1. TiPtCoCu (P2_1/m, #11): r²SCAN avg. distance from Cu to its 12 NNs 2.618 Å, avg. distance from Co to its 12 NNs 2.637 Å